First-principles data

## Ba$_3$P$_4$Zn$_2$ in C2/m, (010)-oriented surface, 4.3-Å-thick slab
PBEsol results
CBM depth below vacuum: 2.01 eV

## AlAs$_2$Ga$_3$Sb$_2$ in Cm, (010)-oriented surface, 6.3-Å-thick slab
HSE06 results
CBM depth below vacuum: 4.59 eV

## CuF$_6$Ni in R$\bar{3}$, (11$\bar{2}$0)-oriented surface, 9.7-Å-thick slab
r²SCAN results
remark: doubtful
CBM depth below vacuum: 9.01 eV

## Sb$_2$SnTe$_4$ in R$\bar{3}$m, (10$\bar{1}$4)-oriented surface, top layer half a layer of Sn, then Te, from the bulk band edges
HSE06 results
CBM depth below vacuum: 4.08 eV

## Bi$_2$OS$_2$ in P4/nmm, (001)-oriented surface, top layer S, then Bi, from the bulk band edges
HSE06 results
CBM depth below vacuum: 4.14 eV

## Ba$_{12}$FeS$_{20}$Si$_3$ in Pm, (012)-oriented surface, top layer Ba, then Ba and S, from the bulk band edges
r2SCAN+rVV10 results
CBM depth below vacuum: 3.90 eV

## vanadium pentoxide in C2/m, (001)-oriented surface, top layer O, then V, from the bulk band edges
r²SCAN results
CBM depth below vacuum: 6.83 eV
experiment: V2O5 (Pmmn): surface electron affinity = 6.46 eV

## Ba$_4$FeO$_8$Ta in Cmmm, (111)-oriented surface, top layer O, then 2 Ba, from the bulk band edges
HSE06 results
CBM depth below vacuum: 1.12 eV